| Compound | Space group | System | Functional | Remark | Result |
|---|---|---|---|---|---|
| ferroelectric orthorhombic zirconia | - | silicon incorporated on the zirconium sublattice (SiZr) | r²SCAN with HSE06 band edges | further charges may be stable | ZPL of the conduction-band-to-defect transition (initial charge state +2) 4.36 eV; configuration-coordinate crossing-point barrier for electron capture by the +2 charge state 0.04 eV |
| 4H-SiC | P63mc | Mo on C's site, site 2b at 1/3 2/3 0.44 | DFT-HSE06 | further charges may be stable | ZPL energy for hole capture by the 0 charge state 1.71 eV; E_rel (h⁺ capture at q = 0) 0.30 eV; average phonon energy ⟨ħω⟩ for hole trapping at a defect of charge 0 75 meV; S (Huang–Rhys, lower bound) for h⁺ capture at q = 0 3.9; classical NMP hole-capture barrier (initial charge state 0) 1.67 eV; emission maximum assuming radiative hole capture by a center of charge 0 1.41 eV |
| Nb2Se9 | P-1, no. 2 | hydrogen interstitial (H_i) | r²SCAN+rVV10 with HSE06 band edges | - | ZPL of the conduction-band-to-defect transition (initial charge state 0) 0.89 eV; lattice reorganization energy λ (e⁻ capture, initial q = 0) 0.21 eV; ⟨ħω⟩ (e⁻ capture, initial q = 0) 64 meV; configuration-coordinate crossing-point barrier for electron capture by the 0 charge state 0.54 eV; vertical emission energy for radiative electron capture by the 0 state 0.68 eV; luminescence band width at room temperature for capture of an electron by the defect with charge 0 0.30 eV |
| La2Si2O7 (lanthanum disilicate) | C2/m, no. 12 | zirconium incorporated on the lanthanum sublattice (ZrLa) | r²SCAN with HSE06 band edges | further charges may be stable | ZPL energy for hole capture by the 0 charge state 5.22 eV; average phonon energy ⟨ħω⟩ for hole trapping at a defect of charge 0 73 meV; emission maximum assuming radiative hole capture by a center of charge 0 4.03 eV |
| CsPbAsO4 | P21/m | Mo on As's site | r²SCAN with HSE06 band edges | further charges may be stable | ZPL energy for hole capture by the 0 charge state 3.72 eV; E_rel (h⁺ capture at q = 0) 1.64 eV; average phonon energy ⟨ħω⟩ for hole trapping at a defect of charge 0 55 meV; classical NMP hole-capture barrier (initial charge state 0) 0.66 eV; emission maximum assuming radiative hole capture by a center of charge 0 2.08 eV; PL band width W(300 K) for hole capture by the 0 state 0.80 eV |
| ζ-niobium pentoxide | - | oxygen self-interstitial (O_i) | DFT-HSE06 | - | ZPL of the conduction-band-to-defect transition (initial charge state +1) 2.21 eV; lattice reorganization energy λ (e⁻ capture, initial q = +1) 1.42 eV |
| reidite (zirconium silicate) | I41/a, no. 88 | aluminum incorporated on the silicon sublattice (AlSi) | r²SCAN with HSE06 band edges | - | ZPL of the conduction-band-to-defect transition (initial charge state 0) 4.97 eV; ⟨ħω⟩ (e⁻ capture, initial q = 0) 64 meV; lower bound on the electron–phonon coupling strength (Huang–Rhys S) for electron capture at defect charge 0 16.7; configuration-coordinate crossing-point barrier for electron capture by the 0 charge state 3.55 eV; vertical emission energy for radiative electron capture by the 0 state 3.90 eV |
| tetragonal strontium titanate | - | cerium incorporated on the strontium sublattice (CeSr) | r²SCAN with HSE06 band edges | further charges may be stable; By its imaginary polar vibration the perfect crystal would distort at 0 K, and these numbers are for the undistorted form | ZPL energy for hole capture by the +1 charge state 1.98 eV; E_rel (h⁺ capture at q = +1) 0.75 eV; average phonon energy ⟨ħω⟩ for hole trapping at a defect of charge +1 60 meV; S (Huang–Rhys, lower bound) for h⁺ capture at q = +1 12.5; classical NMP hole-capture barrier (initial charge state +1) 0.51 eV; emission maximum assuming radiative hole capture by a center of charge +1 1.23 eV |